Calculated properties

Formula  Symmetry  System  Method  Remark  Effective mass of electrons [m_0]  measured
GaIn₂B₂As₅  Cm  -  DFT-HSE06  doubtful  0.24  -
Na₂Ga₃Sb₃  Pnma  -  r²SCAN+rVV10  -  0.19  -
Rb₃ZnBr₅  Pnma  -  r²SCAN+rVV10  -  0.38  -
RaPb₂Br₆  P3̄1m  -  r²SCAN+rVV10  -  0.53  -
BaPb3Ca4Te8  I4/mmm  -  DFT-r2SCAN  -  0.15  -
stranskiite (CuZn₂(AsO₄)₂)  -  -  DFT-r2SCAN  -  18.00  -
InS  P63/mmc  -  r²SCAN+rVV10  -  0.19  InS (orthorhombic, Pnnm): electron mass = 0.4 m_e
C₆H₁₆B₂Cl₄N₂  P1̄  -  rVV10  -  1.03  -
Na₃Co₅O₁₀  Cm  -  r²SCAN+U  -  25.00  -
K2TlPO4  Imm2  +1.5% biaxial strain in the (001) plane, other dimensions held  r²SCAN+D3(BJ)  -  0.96  -
Na₃MoN₃  Cc  -  DFT-r2SCAN  -  0.85  -
CsLaNb2O7  P4/mmm  -  DFT-r2SCAN  -  0.57  -
CaHOAt  C2/m  -  DFT-r2SCAN  -  0.26  -
Cu₄CdHgBr₈  Amm2  -  DFT-r2SCAN  -  0.24  -
K2LiInAs2  Cmce  -  r²SCAN+rVV10  -  0.17  -
Sn₃Ge₃Cl₁₆  P1  +4.5% [100] uniaxial strain, lateral dimensions fixed  DFT-HSE06  -  1.30  -
Hf₂RuPdBi₂  I4̄2d  -  HLE16  doubtful: the gap is so narrow that the bands may be inverted  0.09  -
AlGaSSe2  P1  -  DFT-PBEsol  doubtful  0.43  -
CsAlSeS  Ama2  -  MVS  -  0.41  -
Al₂TaAsO₈  Cmmm  -  DFT-r2SCAN  -  0.65  -
Rb₃CdMn₂Cl₉  P3̄m1  -  r²SCAN+U+rVV10  -  0.38  -
Rb₃TaPo₃Se  R3m  -  r²SCAN+rVV10  -  1.10  -
La₃IO₈  Cmcm  -  DFT-r2SCAN  -  1.00  -
C₁₀H₅ClF₂N₂OS  P1̄  -  r²SCAN+D3(BJ)  doubtful  3.46  -